- Au₃Ba₄ (C2/m): r2SCAN (remark: metallic, and in good metals electrons carry most of the heat) Pugh ratio (K/G) 2.42, P-wave velocity V_P 2.26 km s⁻¹, transverse sound velocity 1.16 km s⁻¹, mean sound speed 1.30 km s⁻¹, θ_D 111 K, minimum phonon thermal conductivity 0.21 W/(m·K)